First-principles data

Cs4NaPu3O12 in I4/m was studied in r2SCAN+U, where its formation energy relative to the convex hull equals 8 meV per atom and its D_calc equals 7.11 g/cm³.
Within r²SCAN, Rb₃Ca₂BiO₆ in C2/m is found to have a formation energy relative to the convex hull of 0.0 meV per atom, a cohesive energy of 4.16 eV per atom, a D_calc of 5.26 g/cm³ and a SOC-corrected formation energy of -1.975 eV per atom.
Within r²SCAN, Ac2SiO4(CO3) in P-1 is found to have a formation energy relative to the convex hull of 0.0 meV per atom, a cohesive energy of 6.67 eV per atom, a D_calc of 6.59 g/cm³ and a SOC-corrected formation energy of -3.104 eV per atom.
Within r2SCAN+rVV10, Cs2Ho2PaS6 in C2/m (remark: 4f levels left out) is found to have a formation energy relative to the convex hull of 0.0 meV per atom, a D_calc of 4.96 g/cm³, a net magnetic moment excluding 4f moments of 1 μB per formula unit and a SOC-corrected formation energy of -2.101 eV per atom.
Within r2SCAN+U, MnPuO₄(OH)₂ in Cm is found to have a formation energy relative to the convex hull of 187 meV per atom and a D_calc of 5.84 g/cm³.
Rb₂CuNiCl₆ in I4/mmm was studied in r2SCAN+U, where its formation energy relative to the convex hull equals 35 meV per atom and its D_calc equals 3.51 g/cm³.
Ba₂CuCr₂F₁₄ in C2/c was studied in r2SCAN+U, where its formation energy relative to the convex hull equals 41 meV per atom and its D_calc equals 4.38 g/cm³.
Within r2SCAN+rVV10, YCuSnTeSe₂ in Cmcm is found to have a formation energy relative to the convex hull of 88 meV per atom, a cohesive energy of 4.28 eV per atom, a D_calc of 6.07 g/cm³ and a SOC-corrected formation energy of -0.963 eV per atom.
Within r2SCAN+U, Mn(SO4)2 in R3 is found to have a formation energy relative to the convex hull of 47 meV per atom and a D_calc of 3.03 g/cm³.
Within r²SCAN, CaYAuSe₃ in Pnma is found to have a formation energy relative to the convex hull of 68 meV per atom, a cohesive energy of 4.51 eV per atom, a D_calc of 6.32 g/cm³ and a SOC-corrected formation energy of -1.642 eV per atom.
Mg₂ZrS₄ in P4₁22 was studied in r²SCAN, where its formation energy relative to the convex hull equals 22 meV per atom, its cohesive energy equals 4.69 eV per atom and its D_calc equals 2.93 g/cm³.
Within r²SCAN, RbPN₂ in C2/c is found to have a formation energy relative to the convex hull of 27 meV per atom, a cohesive energy of 4.09 eV per atom and a D_calc of 3.37 g/cm³.
LiUCl₅ in C2/c was studied in r2SCAN+U, where its formation energy relative to the convex hull equals 34 meV per atom and its D_calc equals 3.20 g/cm³.
Experimentally, SbPO4 (P21/m) has a density of 4.45 g/cm³ (X-ray density). SbPO4 in P21/m was studied in r2SCAN+rVV10, where its formation energy relative to the convex hull equals 0.0 meV per atom, its cohesive energy equals 5.02 eV per atom, its D_calc equals 4.46 g/cm³ and its SOC-corrected formation energy equals -2.060 eV per atom.
Ca3AsP in C2/c was studied in r2SCAN+rVV10, where its formation energy relative to the convex hull equals 107 meV per atom, its cohesive energy equals 3.90 eV per atom and its D_calc equals 2.61 g/cm³.
C₁₂H₁₁CuIN₃O in P-1 was studied in r2SCAN+rVV10, where its formation energy relative to the convex hull equals 222 meV per atom, its cohesive energy equals 4.95 eV per atom, its D_calc equals 2.17 g/cm³ and its SOC-corrected formation energy equals -0.081 eV per atom.